First-principles data

Sc$_{3}$RuRh$_{2}$Al$_{3}$ in P-62m, #189; r²SCAN; L* value: 76; CIELAB a*: -8; CIELAB b* (+ yellow, − blue): 0.00; chroma C*: 8